First-principles data

Na2Pb3S4 [C2/m] | r2SCAN+rVV10 | mean Bader basin volume (Na): 10.3 Å³ | mean Bader basin volume (Pb): 28.9 Å³ | mean Bader basin volume (S): 34.2 Å³
Fe2Ga3 [P-3m1, no. 164] | r2SCAN meta-GGA | mean Bader basin volume (Fe): 12.5 Å³ | mean Bader basin volume (Ga): 16.2 Å³